Crystal; Symmetry; System; Theory; Remark; Result
amorphous Co64Fe19B17; -; -; DFT-r2SCAN; "a learned potential made the glass; some cells are partly ordered"; material density 8.20 g/cm3
langbeinite-type Cs2Mg2W3O12; -; -; DFT-r2SCAN; -; "E_hull 0.0 meV atom⁻¹; atomisation energy per atom 5.86 eV per atom; D_calc 5.41 g/cm3; spin-orbit-corrected formation energy per atom -2.547 eV per atom"
Ba2PtCuZn6; R-3m, rhombohedral; -; DFT-r2SCAN; -; "Ba 5d PDOS at EF (states/eV/Ba atom) 1.17; Pt 5d PDOS at EF (states/eV/Pt atom) 0.22; Cu 3d PDOS at EF (states/eV/Cu atom) 0.074; Zn 3d PDOS at EF (states/eV/Zn atom) 0.009"
K5PuF9; Cmc21; -; r2SCAN+U; -; "mean K Bader volume 18.9 Å³; mean Pu Bader volume 14.8 Å³; mean F Bader volume 15.8 Å³"
ScTiHf2Pd12; I4/mmm, tetragonal; -0.5% [100] uniaxial strain; DFT-r2SCAN; -; "unit-cell parameter c 15.86 Å; D_calc 11.60 g/cm3; nearest-neighbor distance averaged over all atoms 2.771 Å; smallest first-neighbour distance of hafnium 2.785 Å; d_max from Hf to its first coordination shell 2.817 Å; ⟨ε⊥⟩ 0.144 %"
C7H5Cl5OTi; P-1, triclinic; -; r2SCAN+rVV10; -; "mean Ti Bader volume 8.1 Å³; mean H Bader volume 6.7 Å³; mean C Bader volume 10.7 Å³; mean O Bader volume 13.8 Å³; mean Cl Bader volume 29.9 Å³"
Cu2CdSiSe4; Pmn21, orthorhombic; +1% [010] uniaxial strain; GLLB-SC; -; calculated energy gap 1.51 eV
GaAlAs2; P3m1; -; RPA@r2SCAN; -; formation energy per atom -0.54 eV per atom